Computed values

With r²SCAN, we obtain for the amorphous Tb0.8Si0.2O0.97N0.42/MoS2 monolayer heterojunction (remark: a learned potential made the glass; this method failed its lab check) a gate dielectric density of 7.168 g/cm3 and an ε_∞ of the gate dielectric of 4.253.
Calculations on amorphous Tm0.9Nb0.1O1.6 on Ge with r²SCAN (remark: a learned potential made the glass; this method failed its lab check) yield a gate dielectric density of 8.626 g/cm3 and an ε_∞ of the gate dielectric of 3.927.